| formula | space group | method | result |
|---|---|---|---|
| ordered Sr0.5Ca0.5SnO3 | Imm2 | r2SCAN | conventional cell volume 258.0 Å³; number of atoms in the cell 20 |
| PbSe | P6_3/mmc | GFN1-xTB (tight binding) | volume of the unit cell (Z = 2) 104.8 Å³; volume per atom 26.20 Å³ |